Calculated properties

- NaZr2TiF11 in C2/m: r²SCAN+U stiffness matrix element C44 24.3 GPa, stiffness matrix element C55 53.8 GPa, stiffness matrix element C66 10.6 GPa, stiffness matrix element C15 29.4 GPa, stiffness matrix element C25 -20.1 GPa, stiffness matrix element C35 -48.0 GPa
- NiRuAs4 in P2/m, #10: r²SCAN stiffness matrix element C11 248 GPa, stiffness matrix element C12 137 GPa, stiffness matrix element C13 64.7 GPa, stiffness matrix element C22 139 GPa, stiffness matrix element C23 79.0 GPa, stiffness matrix element C33 309 GPa
- Zr3CN2 in Immm, #71: r²SCAN stiffness matrix element C11 477 GPa, stiffness matrix element C12 115 GPa, stiffness matrix element C13 161 GPa, stiffness matrix element C22 535 GPa, stiffness matrix element C23 118 GPa, stiffness matrix element C33 465 GPa
- C5H5BrN2 in P2_1/c, #14: r²SCAN+rVV10 stiffness matrix element C44 7.9 GPa, stiffness matrix element C55 8.2 GPa, stiffness matrix element C66 1.6 GPa, stiffness matrix element C15 -5.0 GPa, stiffness matrix element C25 1.4 GPa, stiffness matrix element C35 1.3 GPa
- C17H13AgClN3O4S in P-1, #2: r²SCAN+rVV10 stiffness matrix element C44 9.4 GPa, stiffness matrix element C55 16.4 GPa, stiffness matrix element C66 6.2 GPa, stiffness matrix element C14 4.5 GPa, stiffness matrix element C15 -7.0 GPa, stiffness matrix element C16 -3.6 GPa
- RbFeCl3·2H2O in Pcca, #54: r²SCAN+U (remark: elastically unstable) stiffness matrix element C11 57.5 GPa, stiffness matrix element C12 11.2 GPa, stiffness matrix element C13 14.8 GPa, stiffness matrix element C22 31.3 GPa, stiffness matrix element C23 9.9 GPa, stiffness matrix element C33 36.5 GPa
- Ca10Sn6F in I-42m, #121: r²SCAN stiffness matrix element C11 79.5 GPa, stiffness matrix element C12 20.0 GPa, stiffness matrix element C13 25.8 GPa, stiffness matrix element C33 49.2 GPa, stiffness matrix element C44 24.4 GPa, stiffness matrix element C66 36.1 GPa
- BaGaON in Pca2_1, #29: r²SCAN stiffness matrix element C11 169 GPa, stiffness matrix element C12 46.7 GPa, stiffness matrix element C13 76.7 GPa, stiffness matrix element C22 151 GPa, stiffness matrix element C23 38.9 GPa, stiffness matrix element C33 225 GPa
- ordered La3GeTe1.5Se0.5 in C2/m, #12: r²SCAN+rVV10 stiffness matrix element C11 140 GPa, stiffness matrix element C12 19.7 GPa, stiffness matrix element C13 25.3 GPa, stiffness matrix element C22 107 GPa, stiffness matrix element C23 59.3 GPa, stiffness matrix element C33 98.7 GPa
- MnFe2Ge3 in Cmmm, #65: r²SCAN stiffness matrix element C44 56.4 GPa, stiffness matrix element C55 49.7 GPa, stiffness matrix element C66 77.2 GPa
- Na2Mn(SO4)2 in C2/c: r²SCAN+U stiffness matrix element C44 27.4 GPa, stiffness matrix element C55 24.2 GPa, stiffness matrix element C66 36.5 GPa, stiffness matrix element C15 12.6 GPa, stiffness matrix element C25 3.6 GPa, stiffness matrix element C35 10.5 GPa
- MnNiSb4 in P2/m, #10: r²SCAN stiffness matrix element C46 -6.0 GPa